DFT results

compound; space group; theory; mean discharge potential against lithium with a lower cut-off of 0.05 V [V]; specific capacity Q for Li at potentials ≥ 0.05 V [mAh/g]; volume change on Li uptake down to 0.05 V [%]
CuYS2; P3m1; r²SCAN; 0.78; 495; 66